Computed values

According to r2SCAN+rVV10, PtSi2As4 in R3 has a net magnetic moment of 0.00 μB per formula unit.